Al2 O4 V1 (P4122, no. 91) / r²SCAN / largest atomic moment 2.04 μB / magnetisation 0.00 T / lead of parallel spins over the best other order -313 meV per magnetic atom
S1 Se1 Sr2 (R-3m, no. 166) / r2SCAN+rVV10 / rms displacement along one axis at 0 K (Sr) 0.042 Å / rms displacement along one axis at 0 K (Se) 0.043 Å / rms displacement along one axis at 0 K (S) 0.054 Å
Au2 Br7 Cs3 (I4/mmm, no. 139) / r2SCAN+rVV10 / interband ε2 (3 eV) 2.0 / interband ε2 (5 eV) 1.7
Ca2 La1 Sr6 (P-1, no. 2) / r²SCAN / mean Bader charge (Sr) 0.53 e / mean Bader charge (Ca) -0.17 e / mean Bader charge (La) -2.61 e
Bi3 Na3 Pa1 Se8 (R-3m, no. 166) / r2SCAN+rVV10 / energy above hull 20 meV/atom / cohesive energy 3.63 eV/atom / density 6.13 g/cm³ / formation energy with spin-orbit coupling -0.934 eV/atom
Cu1 Se2 Zn1 (R3m, no. 160) / r²SCAN / energy of formation -0.5 eV/atom
La1 O6 Tl3 (P21/m, no. 11) / r²SCAN / calculated least direct gap with spin-orbit coupling 0.76 eV
C6H4Cu2N4S2 (P21/c) / r2SCAN+rVV10 / mean Bader charge (Cu) 0.71 e / mean Bader charge (C) 0.55 e / mean Bader charge (N) -1.35 e / mean Bader charge (H) 0.11 e / mean Bader charge (S) 0.13 e